Compound; Space group; Functional; Remark; Net magnetic moment [μB/formula unit]
cubic MnFePt6; Fm-3m, cubic; r2SCAN; another spin order may be lower; 9.44